DFT results

Cu48AlSn15 [Fmm2], temperature: 300; PET-OMAD, anharmonic (SCPH), at 300 K, on a structure that the potential relaxed and DFT didn't; volume at 300 K by SCPH in a learned potential 13.97 Å³ per atom; vibrational entropy at 300 K by SCPH in a learned potential 2406 J/(mol K)
BiSn₄PTe₄ [Cm], temperature: 300; PET-OMat, anharmonic (SCPH), at 300 K, on a structure that the potential relaxed and DFT didn't; volume at 300 K by SCPH in a learned potential 31.80 Å³ per atom; vibrational entropy at 300 K by SCPH in a learned potential 503 J/(mol K)
Sr3CaS4 [Cmmm], temperature: 300; PET-OMAD, anharmonic (SCPH), at 300 K, on a structure that the potential relaxed and DFT didn't; volume at 300 K by SCPH in a learned potential 25.89 Å³ per atom; vibrational entropy at 300 K by SCPH in a learned potential 264.0 J/(mol K)